Simulation summary

Calculations on Fe on Mg's site in ilmenite-type MgGeO3 in R-3 with r²SCAN with HSE06 band edges yield a zero phonon line (hole capture at charge 0) of 3.48 eV, a relaxation energy (hole capture at charge 0) of 0.88 eV, a mean phonon energy (hole capture at charge 0) of 78 meV, a lower bound on the Huang Rhys factor (hole capture at charge 0) of 11.2, a classical barrier to nonradiative capture (hole capture at charge 0) of 1.94 eV and an emission peak if radiative (hole capture at charge 0) of 2.61 eV.
Calculations on VMoO5 in P4/n (at 600 K) with r²SCAN+U+rVV10 yield a cubic forces at classical thermal displacements percent of harmonic of 20, a four phonon percent of heat carrying phonons scattering of 15 and a tunnelling percent of conductivity of 17.
With r²SCAN+rVV10, we obtain for Ba$_{2}$Sr$_{4}$As$_{3}$O$_{2}$ in I4/mmm a plasma frequency of 1.48 eV, a rms Fermi velocity of 2.24 ×10⁵ m/s, a resistivity times mean free path of 54.4 ×10⁻¹⁶ Ω m², a lowest plasma frequency of 0.41 eV, a highest plasma frequency of 1.79 eV and a resistivity times mean free path along best axis of 37.3 ×10⁻¹⁶ Ω m².
With HSE06+BSE, we obtain for Mg$_{5}$ZnO$_{6}$ (magnesium zinc oxide) in P$\bar{6}$m2 (pressure: 8 GPa) a binding energy of the lowest direct exciton of 0.638 eV, an energy of the lowest bright exciton of 4.201 eV and a refractive index at 589 nm with excitons of 1.798.
With HSE06 with spin–orbit coupling, we obtain for negative charge carriers (e⁻) in Sc$_{2}$WO$_{6}$ (scandium tungsten oxide) in P4$_{2}$/mnm a Seebeck coefficient at 600 K (doping 1e+18 per cm³) of -722 μV/K, a Seebeck coefficient at 600 K (doping 1e+19 per cm³) of -524 μV/K, a Seebeck coefficient at 600 K (doping 1e+20 per cm³) of -326 μV/K and a Seebeck coefficient at 600 K (doping 1e+21 per cm³) of -133 μV/K.
With r²SCAN, we obtain for the Sc-Ag-Ga compound Sc$_{4}$Ag$_{3}$Ga in P4/mmm a field gradient Vzz (Ga) of -2.23 ×10²¹ V/m², a field gradient's asymmetry (Ga) of 0.00, a quadrupole coupling size (Ga) of 9.22 MHz and a highest NQR line (Ga) of 4.61 MHz.
With r²SCAN, we obtain for Ta$_{2}$V$_{4}$C$_{3}$As$_{3}$ in C2/c a states at Fermi level with spin-orbit coupling of 0.46 per eV per atom.
Calculations on YBiRu$_{2}$O$_{7}$ (yttrium bismuth ruthenium oxide) in Imma with HSE06 yield a theoretical band gap of 1.42 eV.